At the r2SCAN+rVV10 level, Th3ReC4 [No. 47] shows a volume of 16.9 Å³/atom.

According to HSE06, BaSrCa4P4 [No. 12] has a volume of 29.8 Å³/atom.

At the r²SCAN level, V3WCr4 [No. 123] shows a shear modulus of 79.6 GPa, a Young's modulus of 207 GPa, a Poisson ratio of 0.30, a density of 8.77 g/cm³, a hydrostatic bulk modulus of 170 GPa and a universal anisotropy index of 0.97.

At the PBEsol level, CuZnGaSe3 [Cm] shows a volume of 21.8 Å³/atom.

At the r²SCAN level, SrZnGa2Sn [Imm2] shows an electrons per atom (filled shells, Zn 3d) of 9.9, a band centre from the Fermi level (filled shells, Zn 3d) of -7.87 eV, an electrons per atom (filled shells, Ga 4s) of 1.4, a band centre from the Fermi level (filled shells, Ga 4s) of -6.20 eV, an electrons per atom (filled shells, Ga 4p) of 2.5 and a band centre from the Fermi level (filled shells, Ga 4p) of -3.22 eV.

At the r²SCAN level, CaRhGaGe2 [No. 119] shows a permittivity at 633 nm (ε1) of 1.7 and a permittivity at 633 nm (ε2) of 17.

At the SevenNet-l3i5 (machine-learned potential) level, Au2In2Sn [No. 156] shows a volume of 25.3 Å³/atom.

According to r2SCAN+U, Cu5Cr2O2(PO4)4 [No. 5] has a computed band gap of 0.83 eV.